Task: estimate the DFT (LDA) result for ZnHgPb2O6 (R3).
Answer: transverse wave speed c_T in a polycrystalline solid 2.159 km/s and Θ_D (elastic) 307.8 K

Q: What does DFT-r2SCAN give for CuGeP2 (I-42d)?
A: The optical absorption per unit volume of a small spherical particle in water between 400 and 700 nm is 13 μm²/μm³ and the optical absorption per unit volume of a small spherical particle in water between 700 and 1350 nm is 16 μm²/μm³.

Q: What does r2SCAN+rVV10 give for Rb2PbBr3Cl (Immm)?
A: The principal EFG component V_zz at the Cl site is 7.42 ×10²¹ V/m², the Cl quadrupolar asymmetry parameter η_Q is 0.33, the Cl quadrupolar coupling magnitude is 14.7 MHz and the highest-frequency Cl NQR line is 7.46 MHz.

Task: estimate the r2SCAN and HSE06 result for Er3NiGaS7 (P6_3).
Answer: ε_∞ 6.59, ionic permittivity 8.36, refr. index 2.57, double refraction 0.061, normal-incidence reflectance below the band gap 0.193 and electronic polarizability α_e 37.0 Å³ per formula unit